Computed values

tetragonal AlCuPt2 (I4/mmm, #139) / r2SCAN+rVV10 / bulk modulus 225 GPa
orthorhombic Ho3Te2Tl (Immm, #71) / r2SCAN+rVV10 / bulk modulus 65 GPa
tetragonal Ru2Si2Tm (I4/mmm, #139) / r²SCAN / bulk modulus 169 GPa
KNaPH (P3m1) / PET-OMat-S (machine-learned potential) / bulk modulus 16 GPa
tetragonal Ho5Te4Tl (I4/m, #87) / r²SCAN / bulk modulus 64 GPa
hexagonal Al9Cu2Sr (P6/mmm, #191) / HSE06 / bulk modulus 71 GPa
monoclinic BaIPtSr (P21/m, #11) / PBEsol / bulk modulus 31 GPa
CaPd2Al4 (P42/mnm) / r²SCAN / bulk modulus 100 GPa
orthorhombic AlNb6Sn (Amm2, #38) / r²SCAN / bulk modulus 166 GPa
hexagonal CrH / HSEsol / bulk modulus 100 GPa [experiment: bulk modulus = 248 GPa (298 K, DAC XRD compression)]
orthorhombic CoGeTb (Pnma, #62) / r²SCAN / bulk modulus 75 GPa
monoclinic As5SY6 (C2/m, #12) / r²SCAN / bulk modulus 84 GPa